DFT (r2SCAN) gives MgAu11 in Cmmm an atomic volume of 17 Å3/atom.

DFT (r2SCAN) gives FeGa in R$\bar{3}$m a root-mean-square displacement of Fe along one axis at 298 K of 0.077 Å and a root-mean-square displacement of Ga along one axis at 298 K of 0.091 Å.

r2SCAN+rVV10 gives I4/mcm CoSn2(110) on P4/nmm BiOF(001) (remark: this method failed a lab check: work of separation) a W$_{sep}$ of 0.42 J/m^2.

r2SCAN+rVV10 gives Li3RaSb2 in C2/m an electron m* (∥ c) of 0.25 m_e, an electron effective mass along b of 0.53 m_e and an effective electron mass along a* of 48 m_e.

DFT (r2SCAN) gives NaPd(SO$_{4}$)$_{2}$ in C2/m an energy above hull (E$_{hull}$) of 2 meV/atom, a cohesive energy of 4.15 eV per atom and a crystallographic density D$_{x}$ of 3.52 g/cm3.

DFT (r2SCAN) predicts that BaSnSb2S6 in Pmn21 has a crystallographic density D$_{x}$ of 4.58 g/cm3, an energy above the convex hull of competing phases of 122 meV/atom and a cohesive energy of 3.53 eV per atom.

r2SCAN + SOC gives n-type carriers in Sr$_{3}$AlSb$_{3}$ in Cmce (remark: The undoped crystal's own electrons and holes change the coefficient by 10 μV/K or more up to 10¹⁹ per cm³ at 900 K, and the second set's often at heavier doping and lower temperature too. Those values hang on the gap, and on giving electrons and holes the same relaxation time. r2SCAN usually makes a gap too narrow. HSE06 gives these bands a gap of 0.83 eV) a maximum S²σ/τ at 600 K of 14 ×10¹⁰ W/(m K² s) and a maximum S²σ/τ at 900 K of 22 ×10¹⁰ W/(m K² s).

DFT (r2SCAN) gives diamond (C) a static ε$_{r}$ of 6. When it is measured, the static permittivity is 5.6 (diamond, at MHz).

EAM (force field) gives D1a TiCu$_{4}$ (+1.5% biaxial strain in the (001) plane) an energy difference ΔE with respect to the unstrained lattice of 0.998 meV/atom and a direction-averaged in-plane stress σ$_{ip}$ (positive for tension) of 0.664 GPa.

Meep, on r2SCAN with the gap of HSE06 gives Sc$_{3}$TiRh$_{4}$AsTe$_{3}$ in P$\bar{4}$2m (gap: HSE06) a best focus (BF) difference between two pitches on the photomask of 5.8 nm and a contrast for dense lines and spaces on the mask of 96.3 %.

HISS predicts that CaP$_{4}$ in P2$_{1}$/c has a calculated E$_{g}$^dir of 2.059 eV.

r2SCAN with HSE06 band edges gives Cl on O's site in SnGe3O8 in Immm (site 4j at 0.5 0 0.31) (remark: further charges may be stable) an ε(+/0) − E$_{v}$ of 3.26 eV and an E$_{c}$ − ε(+/0) of 0.02 eV.

DFT (r2SCAN) predicts that MnCoNi$_{10}$ in C2/m has a min. optical phonon freq. at Γ (imag. as negative) of 143.4 cm-1.

DFT (r2SCAN) gives LaFeNiP2 in I-4m2 a shear modulus G of 55.5 GPa, an E of 142 GPa, a Poisson ratio of 0.28, a crystallographic density D$_{x}$ of 6.35 g/cm3, a bulk modulus of elasticity of 104 GPa and an A$_{U}$ of 0.77.

hybrid DFT (HSE06) predicts that the (001) surface of Zr2O(PO4)2 in Cmce (ending in O over P, from the bulk band edges) has a VBM depth below vacuum of 11.1 eV.

PBEsol+SOC gives CrGa in Pm-3m an electronic density of states near the Fermi level (within about 0.4 eV) of 0.944 states/eV per atom, a maximum spin magnetic moment on a single atom of 2.772 μ_B and a maximum absolute site-resolved orbital moment m$_{orb}$ of 0.009 μ_B.

DFT (r2SCAN) gives CaNiSi in P4/nmm a ΔE$_{f}$ of -0.6 eV per atom.

DFT (r2SCAN) predicts that the rubidium potassium rhodium hydride RbK2RhH6 in Fm-3m has a number of 4p electrons per rubidium atom in filled states of 6.0, an occupied Rb 4p band center relative to the valence band maximum of -10.74 eV, a number of 3p electrons per potassium atom in filled states of 6.0, an occupied K 3p band center relative to the valence band maximum of -13.21 eV, a number of 4d electrons per rhodium atom in filled states of 8.3 and an occupied Rh 4d band center relative to the valence band maximum of -0.86 eV.

r2SCAN+rVV10 predicts that AuSeO$_{3}$ in P$\bar{1}$ has an elastic tensor component C$_{44}$ of 17.2 GPa, an elastic tensor component C$_{55}$ of 20.4 GPa, an elastic tensor component C$_{66}$ of 13.0 GPa, an elastic tensor component C$_{14}$ of 10.1 GPa, an elastic tensor component C$_{15}$ of -6.5 GPa and an elastic tensor component C$_{16}$ of -2.6 GPa.

r2SCAN+U predicts that LaNiO$_{2}$(O$_{2}$) in P$\bar{1}$ has a phonon contribution to the Helmholtz free energy (T = 50 K) of 65 meV/atom, a phonon contribution to the Helmholtz free energy (T = 100 K) of 63 meV/atom, a phonon contribution to the Helmholtz free energy (T = 200 K) of 53 meV/atom, a phonon contribution to the Helmholtz free energy (T = 298 K) of 35 meV/atom, a phonon contribution to the Helmholtz free energy (T = 600 K) of -56 meV/atom and a phonon contribution to the Helmholtz free energy (T = 1000 K) of -231 meV/atom.

DFT (r2SCAN) predicts that MgNiCuSn in F$\bar{4}$3m (remark: metallic, and in good metals electrons carry most of the heat) has an electronic part of the thermal conductivity at 300 K derived from the electrical resistivity via the W–F law of 73 W/m-K, a K/μ of 2.50, a longitudinal speed of sound of 4.82 km s⁻¹, a transverse wave speed c$_{T}$ of 2.46 km s⁻¹, a mean sound velocity v$_{m}$ of 2.76 km s⁻¹, a Debye temperature (Θ$_{D}$) of 333 K and a theoretical minimum κ$_{L}$ of 0.89 W/m-K.

DFT-PBEsol predicts that Ca4AsTe2Cl in I4/mmm (on the lattice of Ca4SbTe2Cl) (remark: without LO-TO splitting) has a maximum zone-center phonon frequency (no LO-TO splitting) of 207 cm-1.

r2SCAN+rVV10 predicts that SrZnCl4 in I41/a has a ΔE$_{f}$ of -2.2 eV per atom.

r2SCAN+rVV10 predicts that Sn3AsTe2 in P-3m1 has a shear modulus G of 27 GPa and an E of 70 GPa.